Simulation summary

* Hg3Se7Zn4 in R3, no. 146, with the lattice vectors of Cd3Zn4Se7: HSE06 calculated Eg^dir 1.147 eV
* AsBa2Rb2Sb in P4mm, no. 99: HSE06 calculated Eg^dir 1.287 eV
* AlHfIrRu in F-43m, no. 216: QSGW calculated Eg^dir 0.424 eV
* Al4As4MgSe in R3m, no. 160, with the lattice vectors of CdAl4As4Se: B3PW91 calculated Eg^dir 2.752 eV
* C4HfSi3 in R3m, no. 160: r²SCANh calculated Eg^dir 2.240 eV
* Al5As3GaP3 in Pmm2, no. 25, with the lattice vectors of GaAl5P3Sb3: SCAN0 calculated Eg^dir 2.839 eV
* distrontium germanide in Fm-3m, no. 225, uniaxial strain ε = -1% along [111]: PBEsol calculated Eg^dir 0.235 eV
* BeLiO4V in I-4, no. 82, under biaxial strain of +1.5% in the (100) plane: PBEsol calculated Eg^dir 3.644 eV
* CdHg2MgS4 in Cm, no. 8: DD-r²SCANH calculated Eg^dir 1.909 eV
* MgO4Pb3 in P-43m, no. 215: HSE06 calculated Eg^dir 2.023 eV, directional harmonic mean hole mass ⟨1/mh*⟩⁻¹ 0.937 m_e
* GaLaSe2 (010) surface in Pmc2_1, no. 26, 11.6-Å-thick slab: PBEsol calculated Eg^dir 0.858 eV
* CsAcTeSe in R3m, -0.5% uniaxial strain along [11-20]: HISS calculated Eg^dir 3.272 eV